DFT results

## CuSn6Y2 (Cmmm, orthorhombic)
DFT-r2SCAN results
net moment per formula unit: 0.00 μB